Computed values

| Formula | Space group | Theory | Lowest optical phonon frequency ω_opt(Γ) in r2SCAN (< 0 if imaginary) [cm-1] | Frequency of the top phonon branch at Γ at the r2SCAN level, ignoring LO-TO splitting [cm-1] | DFT (r2SCAN) frequency of the lowest-lying period-doubling lattice mode (imaginary taken as negative) [cm-1] | r2SCAN most negative phonon frequency (0 if no imaginary modes) [cm-1] | r²SCAN maximum phonon frequency ω_max [cm-1] |
|---|---|---|---|---|---|---|---|
| C4Ho3Ru | Immm | r²SCAN, harmonic | 113 | 1064 | -38 | -38 | 1064 |